Calculated properties

Sc4Co3B4 in P6/mmm, (0001) surface by r2SCAN → surface formation energy 1.93 J/m2
BaMg2AlSb3(201) surface in C2/m by r2SCAN+rVV10 → surface formation energy 0.50 J/m2